r2SCAN run on Si₁₅O₈N₁₄ (space group Pc, No. 7) finished: total magnetic moment = 0.00 μB/formula unit
r2SCAN+rVV10 run on insoluble anhydrite (CaSO₄) finished: magnetic moment per formula unit = 0.00 μB
PBE+U run on Cs₃Cr₅O₉ (space group P31m, No. 157) (remark: another spin order may be lower) finished: total spin moment = 14.99 μB per formula unit
r2SCAN run on KNi₂Te₂ (space group I4/mmm, No. 139) (remark: the magnetic order is undecided) finished: total spin moment per formula unit = 0.00 μB
r2SCAN run on Tb₂Al₂Si₃ (space group R3̄m, No. 166) (remark: 4f moments left out) finished: magnetic moment = 0.00 μB/formula unit
r2SCAN run on Li₃P (space group P6/mmm, No. 191) finished: total magnetic moment = 0.00 μB per formula unit
PBE+U run on Ba₅MoMn₄O₁₅ (space group Cmmm, No. 65) (remark: another spin order may be lower) finished: net moment per formula unit = 14.0 μB
r2SCAN run on Na2FeO4 (space group Cmcm) finished: magnetic moment per formula unit = 0.00 μB
optB88-vdW run on Mn₃PO₇ (space group R3m, No. 160) (remark: another spin order may be lower) finished: total spin moment = 12.00 μB per formula unit
rev-vdW-DF2 run on Ni₃GeO₄ (space group Cm, No. 8) (remark: another spin order may be lower) finished: net magnetic moment = 3.79 μB per formula unit
r2SCAN+rVV10 run on Tl₂ZnSnSe₄ (space group P4₂/mcm, No. 132) finished: total magnetic moment = 0.00 μB per formula unit
r2SCAN run on LiB₃O₅ (space group P1, No. 1) finished: magnetic moment per formula unit = 0.00 μB
r2SCAN run on Sc₃Mn₂Ga₆ (space group Pnma, No. 62) finished: net moment per formula unit = 0.00 μB
HSE06 run on Zn₄V₂O₉ (space group P2₁, No. 4) finished: magnetic moment per formula unit = 0.00 μB
r2SCAN+U run on Ca3V5O12 (space group R-3c) finished: magnetic moment per formula unit = 7.0 μB
r2SCAN+rVV10 run on NaAgTiSe₃ (space group P3̄1m, No. 162) finished: total spin moment per formula unit = 0.00 μB
r2SCAN run on Li₂BaCdP₂ (space group P3m1, No. 156) finished: total spin moment = 0.00 μB per formula unit
r2SCAN run on V2GeAs (space group P21/m) finished: total magnetic moment per formula unit = 0.00 μB
PBEsol run on Zr₂Mo₃Tc₄Pb (space group P4/mmm, No. 123) finished: magnetic moment = 0.00 μB/formula unit
r2SCAN run on Sc₃Ni (space group Pnma, No. 62) finished: total spin moment = 0.00 μB per formula unit
LDA run on CeIn₃ (space group Pm3̄m, No. 221) (remark: in its own antiferromagnetic order) finished: magnetic moment = 0.00 μB/formula unit
r2SCAN run on Zn₄RhFeO₇ (space group P6₃/mmc, No. 194) (remark: another spin order may be lower) finished: total magnetic moment = 5.00 μB per formula unit
PBE run on V₅MoSi₂ (space group P4₂/nnm, No. 134) finished: magnetic moment = 0.00 μB/formula unit
r2SCAN+rVV10 run on BeAlReO6 (space group P-421m) finished: net magnetic moment = 0.00 μB per formula unit
PBE run on Ba2FeTaO6 (space group P4/mmm) (remark: other calculations of this phase find no net moment) finished: net magnetic moment = 4.01 μB per formula unit
r2SCAN run on Ti₂NiAl (space group P4/mmm, No. 123) finished: magnetic moment = 0.2 μB per formula unit
r2SCAN+rVV10 run on Cu₄CdZnP₁₆ (space group P1̄, No. 2) finished: magnetic moment = 0.00 μB per formula unit
PBEsol run on Ti2Si2O7 (space group C2/m) (remark: other calculations of this phase find no net moment) finished: net magnetic moment per f.u. = 1.96 μB
PBEsol run on Sc₈Si₇O₂₄(PO₄) (space group Cm, No. 8) finished: net magnetic moment per f.u. = 0.00 μB
HSE06 run on CaMn2Se3 (space group P-3m1) (remark: not the ground state) finished: magnetic moment = 10.00 μB per formula unit
r2SCAN run on Ra2Ag5AmS6 (space group C2/m) finished: magnetic moment = 6.00 μB/formula unit
HSEsol run on full-Heusler Ni₂MnSn finished: magnetic moment = 4.6 μB per formula unit